Computed values

Task: estimate the r2SCAN + SOC result for Cs<sub>2</sub>CdCl<sub>3</sub>F (Immm).
Answer: r2SCAN gap with SOC 4.17 eV

Q: What does r2SCAN+rVV10 give for Ca<sub>4</sub>Cu<sub>3</sub>Sb<sub>8</sub> (P-4m2)?
A: The electronic density of states at the Fermi level N(E<sub>F</sub>) is 0.48 per eV per atom.

Q: What does r2SCAN give for LaAg<sub>6</sub>Zn<sub>2</sub> (P4/mmm) (remark: metallic, and in good metals electrons carry most of the heat)?
A: The ratio of bulk to shear moduli (K/G) is 3.25, the longitudinal wave velocity is 3.68 km s⁻¹, the shear-wave speed c<sub>s</sub> is 1.72 km s⁻¹, the mean sound velocity v<sub>m</sub> is 1.93 km s⁻¹, the Debye temperature T<sub>D</sub> is 215 K and the minimum lattice thermal conductivity κ<sub>min</sub> is 0.55 W m⁻¹ K⁻¹.

Q: What does HSE06 + SOC give for mobile electrons in SrLa<sub>2</sub>O<sub>4</sub> (Cmcm)?
A: The thermoelectric power at room temperature and a carrier density of 1e+18 cm⁻³ is -477 uV/K, the thermoelectric power at room temperature and a carrier density of 1e+19 cm⁻³ is -282 uV/K, the thermoelectric power at room temperature and a carrier density of 1e+20 cm⁻³ is -112 uV/K and the thermoelectric power at room temperature and a carrier density of 1e+21 cm⁻³ is -28 uV/K.